Calculated properties

Ba6RhIn in C2/m | r²SCAN+rVV10 | layer spacing in the crystal: 6.45 Å | shortest contact between layers: 4.24 Å